Ti6TaAl5 (P2/m)
functional: r2SCAN-L
remark: doubtful: it includes the strain energy of another functional's geometry
E_form: -0.35 eV atom⁻¹

YZrNi₂ (Amm2)
functional: r2SCAN
total magnetic moment per atom: 0.00 μB per atom

YSc2Se (Cmcm)
functional: r2SCAN
log-log slope of magnetic moment versus volume: -0.11
hydrostatic bulk modulus: 68.4 GPa

Y₃MgRu₂ (P4/mmm)
functional: r2SCAN
Y–Ru nearest-neighbor distance: 2.88 Å
smallest magnesium–magnesium separation d_min: 3.43 Å